SnSSe (Pmn2$_1$) by rVV10 => volume of the conventional unit cell (Z = 4) 304.8 Å³
Hf$_2$GeSeS$_4$ (P2$_1$/m) by r²SCAN => conventional cell volume 388.0 Å³, number of formula units Z 2
palladium sulfide (P6$_3$/mmc) by PET-OMat-S (machine-learned potential) => volume of the conventional unit cell 65.67 Å³, number of atoms in the cell 4, volume per atom 16.42 Å³
wurtzite beryllium selenide by MACE-MPA-0+D3(BJ) (machine-learned potential) => volume of the conventional unit cell 69.23 Å³, number of formula units Z 2
SnZnO2 (R-3m) by LDA => volume of the conventional unit cell (hexagonal axes, 24 atoms) 344.9 Å³, volume per atom 14.37 Å³
Hf$_5$AlTe$_2$ (I4/mcm) by r2SCAN+rVV10 => cell volume V 653.8 Å³, number of atoms in the cell 32, volume per atom 20.43 Å³
Mg$_2$Sc$_6$O (Fm$\bar{3}$m) by MS1 => cell volume V 768.5 Å³, number of atoms in the cell 36, volume per atom 21.35 Å³
lanthanum oxysulfide (P6$_3$/mmc) by r²SCAN => conventional cell volume 200.0 Å³, number of formula units Z 2
ThNi$_3$ (Cmcm) by r2SCAN+rVV10 => cell volume 248.6 Å³, number of formula units Z 4, volume per atom 15.54 Å³
ZrNbGa (I4/mmm) by HSE12s => volume of the unit cell 226.0 Å³, number of atoms in the cell 12
AgCd$_2$AlSe$_4$ (I$\bar{4}$2m) by r²SCAN => unit cell volume (16 atoms) 426.4 Å³
Ca3Fe2Ge3O12 (Ia-3d) by r2SCAN+U => volume of the conventional unit cell 1878 Å³, number of formula units Z 8